{"compound": "monoclinic Na4Hg4Te3Se", "space_group": "Cm", "method": "r2SCAN meta-GGA", "conventional cell volume [Å³]": 775.8, "number of atoms in the cell": 24}
{"compound": "hexagonal Cu3Te2Se", "space_group": "P-6m2", "method": "DFT (PBEsol)", "conventional cell volume (Z = 2) [Å³]": 272.6}
{"compound": "orthorhombic PtZn7Ag", "space_group": "Fmm2", "method": "r2SCAN meta-GGA", "conventional cell volume (Z = 4) [Å³]": 517.8}
{"compound": "tetragonal BaNiRhGe2", "space_group": "I-4m2", "method": "r2SCAN meta-GGA", "conventional cell volume (Z = 2) [Å³]": 209.3}
{"compound": "orthorhombic HfPt2Zn2", "space_group": "Fddd", "method": "r2SCAN meta-GGA", "conventional cell volume [Å³]": 656.4, "number of atoms in the cell": 40}
{"compound": "cubic CoP", "space_group": "Fm-3m", "method": "DFT (PBEsol)", "conventional cell volume [Å³]": 95.70, "number of formula units Z": 4}
{"compound": "tetragonal Ir2Ni2GeSi", "space_group": "P4mm", "method": "HSE06 hybrid DFT", "conventional cell volume [Å³]": 75.37, "number of atoms in the cell": 6}
{"compound": "tetragonal Tl2ZnCrF6", "space_group": "P4/mmm", "method": "r2SCAN+U", "conventional cell volume [Å³]": 146.3, "number of atoms in the cell": 10}
{"compound": "tavorite LiFe(PO4)(OH)", "method": "r2SCAN+U", "conventional cell volume (Z = 2) [Å³]": 175.3, "volume per atom [Å³]": 9.740}
{"compound": "monoclinic LuAl2GaO6", "space_group": "Cm", "method": "DFT (PBE)", "conventional cell volume [Å³]": 229.3, "number of formula units Z": 2, "volume per atom [Å³]": 11.46}
{"compound": "orthorhombic Ti3AlCu12", "space_group": "Fmm2", "method": "r2SCAN meta-GGA", "conventional cell volume (64 atoms) [Å³]": 800.0}
{"compound": "tetragonal Sc2InN3", "space_group": "I4/mmm", "method": "DFT-LDA", "conventional cell volume (12 atoms) [Å³]": 137.0}